Calculated properties

C₁₄H₂₄Cl₁₂MnN₈Nb₆ (space group #225) by r2SCAN+rVV10 => effective density of valence states at 300 K 2.9e+20 per cm³, distance to the next valence band of its spin 0.00 eV, distance to the valence top of the other spin 0.34 eV
In2 Sc3 Te6 (space group #12) by r2SCAN+rVV10 => states at the Fermi level 0.29 per eV per atom
PdAuIn2 (space group P-3m1), +1.5% biaxial strain in the (0001) plane by PBEsol => lowest optical phonon at the zone centre (negative if imaginary) 86.75 cm⁻¹
Li2PbO3 (space group C2/c) by r2SCAN => strongest infrared line 151 cm-1, strongest infrared line's intensity 718 km/mol, total infrared intensity 4328 km/mol, highest polar longitudinal frequency 681 cm-1
Pd₃Sn/3C-SiC(001) stack by r2SCAN => interface energy 1.24 J/m²
Ge2 Se2 Sn1 Te1 (space group #36) by PET-OMat-S (machine-learned potential) (remark: without LO-TO splitting) => highest zone-center phonon frequency 182 cm-1
As1 Mg2 Sb1 Se6 (space group #146) by r2SCAN+rVV10 => onset of strong absorption (10 per μm) 1.996 eV, reflectance at 589 nm 32.89 %, refractive index at 589 nm 3.570, extinction coefficient at 589 nm 0.627, refractive index at 193 nm 2.299, extinction coefficient at 193 nm 1.881
YNi2RhGa4 (space group R-3m) by r2SCAN => states at the Fermi level per eV per atom of its element (Y 4d) 0.61, states at the Fermi level per eV per atom of its element (Ni 3d) 0.49, states at the Fermi level per eV per atom of its element (Rh 4d) 0.44, states at the Fermi level per eV per atom of its element (Ga 4s) 0.042, states at the Fermi level per eV per atom of its element (Ga 4p) 0.23